NpNi2Ba3O9 (space group P-3m1) was studied in r2SCAN+U, where its unit cell volume (Z = 1) equals 202.8 Å³.
Within r2SCAN, PbSr2BaTe4 (space group Cmmm) is found to have a unit cell volume of 617.9 Å³ and a number of atoms in the cell of 16.
Within PBEsol, Mg3Rh2Cu (space group Cmmm) is found to have a volume of the conventional unit cell of 176.0 Å³, a number of atoms in the cell of 12 and a volume per atom of 14.66 Å³.
Within rVV10, phosphorus (space group R-3m) is found to have a volume of the unit cell (hexagonal axes) of 616.7 Å³ and a number of atoms in the cell of 24.
δ-gallium oxide was studied in PBE, where its unit-cell volume equals 834.6 Å³ and its number of atoms in the cell equals 80.
Within r2SCAN, Pt4W (space group I4/m) is found to have a volume of the conventional unit cell (Z = 2) of 152.2 Å³.
Within PBE+D3(BJ), alpha-beryllium chloride is found to have a volume of the unit cell (12 atoms) of 265.2 Å³.
Within r2SCAN, Sn3Rh4CaSr2 (space group P-4m2) is found to have a unit cell volume of 227.2 Å³ and a number of formula units Z of 1.
Within AM05, Ti2CAs (space group R-3m) is found to have a volume of the conventional unit cell (hexagonal axes) of 157.0 Å³ and a number of atoms in the cell of 12.
Sn2CdMgO6 (space group R3) was studied in MACE-MPA-0 (machine-learned potential), where its cell volume V (hexagonal axes, 30 atoms) equals 375.3 Å³.
Sn4SSe2Te (space group Pmm2) was studied in PBEsol, where its volume of the unit cell equals 215.8 Å³ and its number of formula units Z equals 1.
YScTa2O8 (space group P2) was studied in MACE-MPA-0+D3(BJ) (machine-learned potential), where its volume of the unit cell (Z = 1) equals 147.9 Å³.